compound; space group; method; remark; result
Sn15Os3O14; No. 8; r2SCAN shifted to the HSE06 gap; -; "theoretical energy difference ΔE (absorption onset minus band gap) 0.26 eV; lowest photon energy with direct absorption coefficient α_dir ≥ 10 μm⁻¹ 3.06 eV; α_dir(589 nm) 0.00 per μm; ideal solar cell efficiency η (thickness L = 0.5 μm, direct absorption) 8.5 %"
Ga2Sn2Se5; No. 33; r2SCAN+rVV10 shifted to the HSE06 gap; -; "theoretical energy difference ΔE (absorption onset minus band gap) 0.16 eV; lowest photon energy with direct absorption coefficient α_dir ≥ 10 μm⁻¹ 2.27 eV; α_dir(589 nm) 3.7 per μm; ideal solar cell efficiency η (thickness L = 0.5 μm, direct absorption) 20.4 %"
Cs2PuO2Br4; No. 12; r2SCAN+rVV10 shifted to the HSE06 gap; -; "theoretical energy difference ΔE (absorption onset minus band gap) 0.19 eV; lowest photon energy with direct absorption coefficient α_dir ≥ 10 μm⁻¹ 2.63 eV; α_dir(589 nm) 0.17 per μm; ideal solar cell efficiency η (thickness L = 0.5 μm, direct absorption) 17.5 %"
SrCaMgSbP; No. 36; r2SCAN+rVV10 shifted to the HSE06 gap; -; "theoretical energy difference ΔE (absorption onset minus band gap) 0.11 eV; lowest photon energy with direct absorption coefficient α_dir ≥ 10 μm⁻¹ 2.45 eV; α_dir(589 nm) 5.9 per μm; ideal solar cell efficiency η (thickness L = 0.5 μm, direct absorption) 26.5 %"
C12H11Cl2MnN5O; No. 9; r2SCAN+rVV10 shifted to the HSE06 gap; -; "theoretical energy difference ΔE (absorption onset minus band gap) 0.51 eV; lowest photon energy with direct absorption coefficient α_dir ≥ 10 μm⁻¹ 4.09 eV; α_dir(589 nm) 0.00 per μm; ideal solar cell efficiency η (thickness L = 0.5 μm, direct absorption) 4.6 %"
CuAuAl2Se4; I-42m; r2SCAN shifted to the HSE06 gap; -; "theoretical energy difference ΔE (absorption onset minus band gap) 0.03 eV; lowest photon energy with direct absorption coefficient α_dir ≥ 10 μm⁻¹ 2.81 eV; α_dir(589 nm) 3.4 per μm; ideal solar cell efficiency η (thickness L = 0.5 μm, direct absorption) 30.8 %"
Ag6TaVS8; No. 115; r2SCAN+rVV10 shifted to the HSE06 gap; -; "theoretical energy difference ΔE (absorption onset minus band gap) 0.25 eV; lowest photon energy with direct absorption coefficient α_dir ≥ 10 μm⁻¹ 2.64 eV; α_dir(589 nm) 0.68 per μm; ideal solar cell efficiency η (thickness L = 0.5 μm, direct absorption) 17.3 %"
Rb2ErTmSe4; No. 10; r2SCAN+rVV10 shifted to the HSE06 gap; 4f levels left out; "theoretical energy difference ΔE (absorption onset minus band gap) 0.84 eV; lowest photon energy with direct absorption coefficient α_dir ≥ 10 μm⁻¹ 3.64 eV; α_dir(589 nm) 0.00 per μm; ideal solar cell efficiency η (thickness L = 0.5 μm, direct absorption) 0.7 %"
Bi2ScS4Br; No. 12; r2SCAN+rVV10 shifted to the HSE06 gap; -; "theoretical energy difference ΔE (absorption onset minus band gap) 0.18 eV; lowest photon energy with direct absorption coefficient α_dir ≥ 10 μm⁻¹ 3.19 eV; α_dir(589 nm) 0.00 per μm; ideal solar cell efficiency η (thickness L = 0.5 μm, direct absorption) 7.8 %"
SrTaO2N; Pc; r2SCAN shifted to the HSE06 gap; -; "theoretical energy difference ΔE (absorption onset minus band gap) 0.27 eV; lowest photon energy with direct absorption coefficient α_dir ≥ 10 μm⁻¹ 3.15 eV; α_dir(589 nm) 0.00 per μm; ideal solar cell efficiency η (thickness L = 0.5 μm, direct absorption) 5.9 %"
Y2CuFeO6; P21/c; r2SCAN+U shifted to the HSE06 gap; -; "theoretical energy difference ΔE (absorption onset minus band gap) 0.20 eV; lowest photon energy with direct absorption coefficient α_dir ≥ 10 μm⁻¹ 1.96 eV; α_dir(589 nm) 47 per μm; ideal solar cell efficiency η (thickness L = 0.5 μm, direct absorption) 22.2 %"
CuNbF6; No. 148; r2SCAN shifted to the HSE06 gap; -; "theoretical energy difference ΔE (absorption onset minus band gap) 0.02 eV; lowest photon energy with direct absorption coefficient α_dir ≥ 10 μm⁻¹ 1.98 eV; α_dir(589 nm) 57 per μm; ideal solar cell efficiency η (thickness L = 0.5 μm, direct absorption) 21.7 %"
Rb3AmO4; P2/c; r2SCAN shifted to the HSE06 gap; -; "theoretical energy difference ΔE (absorption onset minus band gap) 0.17 eV; lowest photon energy with direct absorption coefficient α_dir ≥ 10 μm⁻¹ 2.22 eV; α_dir(589 nm) 0.00 per μm; ideal solar cell efficiency η (thickness L = 0.5 μm, direct absorption) 16.7 %"
ordered MoTe0.5Se1.5; No. 187; r2SCAN+rVV10 shifted to the HSE06 gap; -; "theoretical energy difference ΔE (absorption onset minus band gap) 0.56 eV; lowest photon energy with direct absorption coefficient α_dir ≥ 10 μm⁻¹ 1.73 eV; α_dir(589 nm) 24 per μm; ideal solar cell efficiency η (thickness L = 0.5 μm, direct absorption) 17.6 %"
MnTa2S6; C2/m; r2SCAN+rVV10 shifted to the HSE06 gap; -; "theoretical energy difference ΔE (absorption onset minus band gap) 0.11 eV; lowest photon energy with direct absorption coefficient α_dir ≥ 10 μm⁻¹ 0.65 eV; α_dir(589 nm) 20 per μm; ideal solar cell efficiency η (thickness L = 0.5 μm, direct absorption) 13.9 %"
Sr3GaN3; Pnma; r2SCAN shifted to the HSE06 gap; -; "theoretical energy difference ΔE (absorption onset minus band gap) 0.05 eV; lowest photon energy with direct absorption coefficient α_dir ≥ 10 μm⁻¹ 3.00 eV; α_dir(589 nm) 0.75 per μm; ideal solar cell efficiency η (thickness L = 0.5 μm, direct absorption) 19.4 %"
TlAg2NiF8; No. 10; r2SCAN+U shifted to the HSE06 gap; -; "theoretical energy difference ΔE (absorption onset minus band gap) 0.00 eV; ideal solar cell efficiency η (thickness L = 0.5 μm, direct absorption) 14.0 %"
Ni2FeGeO6; No. 1; r2SCAN+U shifted to the HSE06 gap; -; "theoretical energy difference ΔE (absorption onset minus band gap) 0.05 eV; lowest photon energy with direct absorption coefficient α_dir ≥ 10 μm⁻¹ 2.25 eV; α_dir(589 nm) 0.98 per μm; ideal solar cell efficiency η (thickness L = 0.5 μm, direct absorption) 20.1 %"
Rb2CeTe3; No. 12; r2SCAN shifted to the HSE06 gap+SOC; -; "theoretical energy difference ΔE (absorption onset minus band gap) 0.02 eV; lowest photon energy with direct absorption coefficient α_dir ≥ 10 μm⁻¹ 1.59 eV; α_dir(589 nm) 27 per μm; ideal solar cell efficiency η (thickness L = 0.5 μm, direct absorption) 32.5 %"
V3P6O20; No. 20; r2SCAN+U shifted to the HSE06 gap; -; "theoretical energy difference ΔE (absorption onset minus band gap) 0.00 eV; lowest photon energy with direct absorption coefficient α_dir ≥ 10 μm⁻¹ 2.11 eV; ideal solar cell efficiency η (thickness L = 0.5 μm, direct absorption) 13.8 %"
Fr2Pu2O7; No. 12; r2SCAN shifted to the HSE06 gap; -; "theoretical energy difference ΔE (absorption onset minus band gap) 0.00 eV; lowest photon energy with direct absorption coefficient α_dir ≥ 10 μm⁻¹ 2.34 eV; α_dir(589 nm) 0.00 per μm; ideal solar cell efficiency η (thickness L = 0.5 μm, direct absorption) 16.2 %"
Li3SmAs2; No. 164; r2SCAN shifted to the HSE06 gap; 4f levels left out; "theoretical energy difference ΔE (absorption onset minus band gap) 0.94 eV; lowest photon energy with direct absorption coefficient α_dir ≥ 10 μm⁻¹ 1.69 eV; α_dir(589 nm) 25 per μm; ideal solar cell efficiency η (thickness L = 0.5 μm, direct absorption) 6.7 %"
KCdGeP2; No. 2; r2SCAN+rVV10 shifted to the HSE06 gap; -; "theoretical energy difference ΔE (absorption onset minus band gap) 0.40 eV; lowest photon energy with direct absorption coefficient α_dir ≥ 10 μm⁻¹ 2.46 eV; α_dir(589 nm) 1.0 per μm; ideal solar cell efficiency η (thickness L = 0.5 μm, direct absorption) 18.2 %"
KAg2PS4; I-42m; r2SCAN shifted to the HSE06 gap; -; "theoretical energy difference ΔE (absorption onset minus band gap) 1.16 eV; lowest photon energy with direct absorption coefficient α_dir ≥ 10 μm⁻¹ 3.81 eV; α_dir(589 nm) 0.00 per μm; ideal solar cell efficiency η (thickness L = 0.5 μm, direct absorption) 1.3 %"